We ran r2SCAN and r2SCAN+rVV10 on rhombohedral Se1 Te2 (space group R3m) and found that its largest component of the Pockels tensor is 10.5 pm/V, its largest EO figure of merit n³r is 1423 pm/V and its highest n³r normalized by the relative permittivity in the field direction is 33.9 pm/V.
We ran r²SCAN on tetragonal ZnGa2S4 (zinc thiogallate) (space group P-42m) and found that its largest component of the Pockels tensor is 2.28 pm/V, its largest EO figure of merit n³r is 29.9 pm/V and its highest n³r normalized by the relative permittivity in the field direction is 3.38 pm/V.